DFT results

| Formula | Space group | Theory | Remark | Result |
|---|---|---|---|---|
| rhombohedral MgInGaO4 | R3m | DFT-r2SCAN | - | conventional cell volume (hexagonal axes) 243.8 Å³; number of formula units Z 3 |
| trigonal BaCd2P2 | P-3m1 | DFT-PBE | - | unit-cell volume (Z = 1) 130.4 Å³ |
| rhombohedral CaNbO3 | R-3m | DFT-r2SCAN | - | unit cell volume (hexagonal axes) 191.6 Å³; number of atoms in the cell 15 |
| monoclinic Ca3SiO5 | Cm | DFT-r2SCAN | - | unit cell volume (Z = 6) 710.1 Å³; volume per atom 13.15 Å³ |
| tetragonal W5Ni4Sb4 | I4/m | DFT-PBE | - | unit cell volume 435.0 Å³; number of formula units Z 2; volume per atom 16.73 Å³ |
| hexagonal KGaGe | P63/mmc | DFT-r2SCAN | - | unit cell volume 167.3 Å³; number of atoms in the cell 6 |
| cubic LaIrSi | P213 | DFT-r2SCAN | - | unit-cell volume 263.4 Å³; number of formula units Z 4 |
| rhombohedral Mg3IrO6 | R-3 | DFT-HSE06 | - | cell volume (hexagonal axes, Z = 6) 647.4 Å³ |
| tetragonal BaTcPF | P4/nmm | DFT-r2SCAN | - | unit cell volume (Z = 2) 161.2 Å³ |
| Sc2CoGa8 | P4/mmm | DFT-PBE | - | volume of the unit cell 184.7 Å³; number of formula units Z 1 |
| Rh2Se | Fm-3m | DFT-r2SCAN | - | volume of the conventional unit cell 190.8 Å³; number of formula units Z 4 |
| monoclinic Pt8PdAl2 | C2/m | EAM (force field) | - | unit cell volume 329.7 Å³; number of formula units Z 2 |
| LiPdSn4 | I4/mcm | DFT-r2SCAN | - | cell volume 527.8 Å³; number of atoms in the cell 24 |
| orthorhombic MgAu2 | Cmcm | r2SCAN+rVV10 | - | conventional cell volume 205.4 Å³; number of formula units Z 4; volume per atom 17.12 Å³ |
| tetragonal Pb2ZnS3 | I4/mmm | MACE-MPA-0 (machine-learned potential) | - | volume of the conventional unit cell (12 atoms) 315.7 Å³ |
| CsCdP | P-6m2 | DFT-PBEsol | - | unit cell volume (Z = 1) 94.42 Å³; volume per atom 31.47 Å³ |
| rhombohedral In4Al3P4Bi3 | R3m | DFT-r2SCAN | - | conventional cell volume (hexagonal axes, Z = 3) 1188 Å³ |
| hexagonal Fe3GaSi2 | P6/mmm | HSE12 | - | unit cell volume (6 atoms) 85.66 Å³ |
| monoclinic Mn4Ni3Cu3Si2 | C2/m | DFT-r2SCAN | - | volume of the conventional unit cell 295.9 Å³; number of formula units Z 2 |
| Cs2CdO2 | I4/mmm | DFT-r2SCAN | - | volume of the unit cell (Z = 2) 283.3 Å³ |
| Ni2CuAl | Pmm2 | EAM (force field) | doubtful: it relaxed to a cell whose proportions differ from the given one's by over 8% | unit cell volume (Z = 1) 50.68 Å³ |
| NaRbO2 | Imm2 | DFT (LDA) | - | volume of the conventional unit cell 138.3 Å³; number of formula units Z 2; volume per atom 17.29 Å³ |
| tetragonal NbPtSiP | P4/nmm | DFT-PBEsol | - | conventional cell volume (8 atoms) 119.7 Å³ |
| ScCr2As2 | Pnma | r2SCAN+rVV10 | - | unit cell volume 350.8 Å³; number of atoms in the cell 20 |
| rhombohedral InSe | R-3m | MACE-MPA-0+D3(BJ) (machine-learned potential) | - | volume of the conventional unit cell (hexagonal axes, 12 atoms) 364.2 Å³; volume per atom 30.35 Å³ |
| B1 ScS | - | DFT (LDA) | - | volume of the unit cell (8 atoms) 132.4 Å³; volume per atom 16.55 Å³ |
| monoclinic K2Ta3Cl9 | C2/m | DFT-r2SCAN | - | unit cell volume 1454 Å³; number of formula units Z 4 |
| Hf2Ti2N3 | C2/m | DFT-r2SCAN | - | cell volume (14 atoms) 168.0 Å³ |
| Zr6VZn5 | Cmmm | DFT-r2SCAN | - | conventional cell volume 445.2 Å³; number of atoms in the cell 24; volume per atom 18.55 Å³ |
| hexagonal Sc2Zr3Pt3 | P63/mcm | DFT-r2SCAN | - | unit cell volume (16 atoms) 312.6 Å³ |
| rhombohedral Ni3S2 | R32 | SevenNet-l3i5 (machine-learned potential) | - | volume of the unit cell (hexagonal axes, Z = 3) 200.6 Å³ |
| monoclinic LiAgCrF6 | C2/c | r2SCAN+U | - | volume of the conventional unit cell 426.6 Å³; number of atoms in the cell 36; volume per atom 11.85 Å³ |